Calculated properties

HSE12 predicts that LiTiSi₂O₆ clinopyroxene [C2/c, no. 15] has a calculated band gap of 3.17 eV.